Computed values

trigonal B2NSb (P3m1) by PBEsol => unit cell volume 47.04 Å³, number of atoms in the cell 4
orthorhombic LiFeCl4 (Cmmm) by HSE06 => volume of the conventional unit cell 272.1 Å³, number of formula units Z 2
monoclinic In4AlAs2P2Sb (C2) by PBEsol+D3 => cell volume V 537.1 Å³, number of formula units Z 2, volume per atom 26.85 Å³
stannite copper cadmium tin selenide (I-42m) by r²SCAN+rVV10 => volume of the unit cell (16 atoms) 386.9 Å³
KReCl6 (R-3) by PET-OMat-S (machine-learned potential) (remark: doubtful: it relaxed to a cell whose proportions differ from the given one's by over 8%) => volume of the unit cell (hexagonal axes, 24 atoms) 717.6 Å³
rhombohedral ordered Ge1.5Sn0.5O3 (R-3) by MACE-MPA-0 (machine-learned potential) => unit cell volume (hexagonal axes, 30 atoms) 380.2 Å³
Cs4AuBr2Cl (P2/m) by r²SCAN+rVV10 => volume of the conventional unit cell 361.8 Å³, number of atoms in the cell 8, volume per atom 45.23 Å³
Ag2ZnI4 (I-4) by r²SCAN+SOC => unit cell volume 503.0 Å³, number of atoms in the cell 14
Nb5Rh6Ga (Immm) by r2SCAN => unit cell volume 368.6 Å³, number of formula units Z 2
monazite-type bismuth(III) phosphate by r2SCAN => cell volume V 297.1 Å³, number of formula units Z 4
MnZnO2 (P-6m2) by rigid-ion Morse (force field) (remark: not the ground state) => conventional cell volume 47.41 Å³, number of formula units Z 1
hexagonal KScI3 (P6_3/mmc) by r²SCAN+rVV10 => unit cell volume (Z = 2) 379.4 Å³, volume per atom 37.94 Å³
CdZnTe2 (R3m) by r2SCAN => unit cell volume (hexagonal axes, 12 atoms) 381.9 Å³
tetragonal YAsS (P4/nmm) by PBE => unit cell volume (Z = 2) 124.7 Å³, volume per atom 20.79 Å³
alpha-As2Te3 (C2/m) by HSEsol => volume of the conventional unit cell (Z = 4) 562.4 Å³, volume per atom 28.12 Å³
triclinic LiCuO2 (P-1) by r²SCAN+U => unit cell volume (36 atoms) 330.5 Å³
Li2GeVO5 (P4/nmm) by r2SCAN => unit cell volume 190.8 Å³, number of atoms in the cell 18
beta-Ti3Au (Pm-3n) by EAM (force field) => unit cell volume 147.2 Å³, number of formula units Z 2
Hf2NbMo2C4 (C2/m) by PBEsol => unit cell volume (Z = 2) 219.8 Å³
rhombohedral Mg4ZnTe5 (R3m) by PET-MAD-S 1.6 (machine-learned potential) => volume of the unit cell (hexagonal axes) 978.9 Å³, number of formula units Z 3, volume per atom 32.63 Å³
orthorhombic Ta3AlC (Cmcm) by r2SCAN => unit cell volume (20 atoms) 295.3 Å³
AlB2-type yttrium diboride by PBE => unit-cell volume 36.43 Å³, number of formula units Z 1, volume per atom 12.14 Å³
Nb5Ir7 (Pmm2) by r2SCAN => unit cell volume (Z = 1) 187.3 Å³
RbNaCo2Cl8 (P1) by r²SCAN+U+rVV10 => unit-cell volume (12 atoms) 314.5 Å³